Simulation summary

AgTe2S (space group Cm) by r2SCAN+rVV10 => unit cell volume (Z = 2) 207.1 Å³
Cd2Hg2SeS2Te (space group Pm) by r²SCAN => unit cell volume 230.3 Å³, number of atoms in the cell 8
SrCaAu2P2 (space group P-3m1) by r²SCAN => volume of the unit cell (6 atoms) 131.5 Å³, volume per atom 21.92 Å³
ZrIBr2 (space group Ama2) by r2SCAN+rVV10 => unit cell volume (16 atoms) 535.7 Å³
MgTi2S4 (space group C2/m) by r²SCAN => volume of the conventional unit cell (14 atoms) 257.0 Å³, volume per atom 18.36 Å³
BaTaNO2 (space group Imma) by r²SCAN => volume of the unit cell (Z = 4) 277.8 Å³, volume per atom 13.89 Å³
BaSrInGaAl2 (space group Imm2) by PET-OMat-S (machine-learned potential) => cell volume V (24 atoms) 695.4 Å³, volume per atom 28.97 Å³
Ti3Mo2Ir (space group Cmmm) by r²SCAN => cell volume V (Z = 2) 183.5 Å³, volume per atom 15.29 Å³
CaGaPO (space group P3m1) by GGA-PBEsol => unit cell volume (4 atoms) 70.20 Å³
CsBePO4 (space group F-43m) by r²SCAN => volume of the conventional unit cell 399.0 Å³, number of formula units Z 4
W3MoO12 (space group Pmmm) by GGA-PBE => volume of the conventional unit cell 224.8 Å³, number of formula units Z 1
KPO3 (space group P2_13) by r²SCAN => unit cell volume (Z = 12) 1036 Å³